Crystal & Space group & Method & Result \\
\hline
Ta$_{3}$V$_{3}$Si$_{2}$Ge & P-6, No. 174 & DFT-PBEsol & volume of the conventional unit cell (Z = 1) 130.8 Å³ \\
Ni$_{3}$Sb & Pm-3m, No. 221 & OFR2 & unit-cell volume 49.93 Å³; number of formula units Z 1; volume per atom 12.48 Å³ \\
Sn3SiGe4 & R3m & PET-OMAD-S (machine-learned potential) & unit-cell volume (hexagonal axes, 24 atoms) 638.7 Å³ \\
Mg$_{3}$NiS$_{4}$ & Pm-3m, No. 221 & r2SCAN+rVV10 & cell volume V 132.6 Å³; number of formula units Z 1 \\
potassium hexahydridosilicate (K$_{2}$SiH$_{6}$) & Fm-3m, No. 225 & DFT-r2SCAN & unit-cell volume (36 atoms) 464.9 Å³ \\
B$_{4}$NP$_{2}$As & Cm, No. 8 & DFT-r2SCAN & volume of the unit cell (16 atoms) 169.2 Å³ \\
Rb$_{2}$Li$_{2}$CaZnSe$_{4}$ & C222, No. 21 & DFT-r2SCAN & unit cell volume 554.2 Å³; number of atoms in the cell 20; volume per atom 27.71 Å³ \\
LaRuIrP$_{2}$ & I-4m2, No. 119 & HISS & conventional cell volume 175.6 Å³; number of formula units Z 2 \\